Computed values

compound	symmetry	case	theory	result
Ba$_{2}$Sr$_{2}$Zn	P4/mmm, no. 123	-	AM05	average DOS within approximately ±0.2 eV of the Fermi level 1.062 states/eV per atom
Ru$_{4}$RhAl$_{5}$	P4/m, no. 83	-	HSE	average DOS within approximately ±0.2 eV of the Fermi level 0.498 states/eV per atom
Mn$_{3}$CoNi$_{4}$	P4/mmm, no. 123	-3% (001) biaxial strain	GGA-PBEsol	average DOS within approximately ±0.2 eV of the Fermi level 1.379 states/eV per atom; electron spin polarization in an energy window around E$_{F}$ 5.53 %; highest spin moment of any atom 1.669 μ_B; mean in-plane stress (negative in compression) -9.510 GPa
La$_{2}$YO$_{3}$	P-3m1, no. 164	-	GGA-PBEsol	average DOS within approximately ±0.2 eV of the Fermi level 0.448 states/eV per atom
SnTe$_{2}$	R-3m, no. 166	lattice parameters set to TiTe$_{2}$ values	rVV10	average DOS within approximately ±0.2 eV of the Fermi level 0.720 states/eV per atom; mean magnitude of the group velocity on the Fermi surface 6.873 10⁵ m/s
AuAl	Cmcm, no. 63	-	DFT-LDA	average DOS within approximately ±0.2 eV of the Fermi level 0.261 states/eV per atom; mean magnitude of the group velocity on the Fermi surface 11.09 10⁵ m/s
VMoSi$_{2}$	Pmm2, no. 25	-	MS1	average DOS within approximately ±0.2 eV of the Fermi level 0.578 states/eV per atom; mean magnitude of the group velocity on the Fermi surface 4.136 10⁵ m/s
Mg$_{2}$ScAs$_{2}$	P-3m1, no. 164	-3% biaxial (10-10) strain at constant perpendicular cell length	SG4	average DOS within approximately ±0.2 eV of the Fermi level 0.419 states/eV per atom
MoCo3	P4/mmm	-	DFT-LDA	average DOS within approximately ±0.2 eV of the Fermi level 1.188 states/eV per atom; electron spin polarization in an energy window around E$_{F}$ -35.27 %; highest spin moment of any atom 1.537 μ_B
CaGa3Al	I4mm	at 2 GPa	r2SCAN+D3(BJ)+SOC	average DOS within approximately ±0.2 eV of the Fermi level 0.169 states/eV per atom
Ti$_{3}$B$_{2}$	P4/mbm, no. 127	-	DFT-LDA	average DOS within approximately ±0.2 eV of the Fermi level 1.074 states/eV per atom
VAsSiO	Pmma	on the lattice of CrAsSiO	GGA-PBEsol	average DOS within approximately ±0.2 eV of the Fermi level 0.562 states/eV per atom; electron spin polarization in an energy window around E$_{F}$ 42.51 %; highest spin moment of any atom 1.216 μ_B